DFT results

When Sb4Se4Br3Cl (Cm) is calculated with r²SCAN+D3(BJ), the mean bond length at the Cl site for 3-fold coordination is 2.884 Å and the mean bond length at the Br site for 3-fold coordination is 3.011 Å.